When Al₆Pd₄Ca (P-6m2) is calculated with r²SCAN, the reflectance (450 nm) is 52 %, the reflectance (550 nm) is 65 %, the reflectance (633 nm) is 72 % and the reflectance (650 nm) is 73 %.